Simulation summary

Mo<sub>4</sub>S<sub>6</sub>TeSe [P1, no. 1] by r²SCAN+D3(BJ) -> unit cell volume (12 atoms) 229.8 Å³
Sr2PtCuIn4 [Amm2] by r2SCAN -> unit-cell volume (Z = 2) 393.0 Å³, volume per atom 24.56 Å³